Formula  Space group  Method  Result
interface of Ga0.3125In0.6875As with In0.75Ga0.25As0.8125P0.1875 on a (001) InP substrate  -  HSE06 with spin–orbit coupling  conduction band lineup (In0.75Ga0.25As0.8125P0.1875 measured from Ga0.3125In0.6875As) 0.072 eV; valence band lineup (Ga0.3125In0.6875As measured from In0.75Ga0.25As0.8125P0.1875) 0.080 eV; calculated bandgap of Ga0.3125In0.6875As 0.477 eV; calculated bandgap of In0.75Ga0.25As0.8125P0.1875 0.630 eV
K2GaF5  P4/mmm, no. 123  HSE06  V/N 17.5 A^3/atom